Calculated properties

compound  symmetry  system  theory  ordering energy by a learned potential's cluster expansion [meV per atom]
rhombohedral Sc₃Rh₄Cu  R3̄m  pair: Cu Sc  PET-MAD, in a cluster expansion on structures that the potential relaxed and DFT didn't  17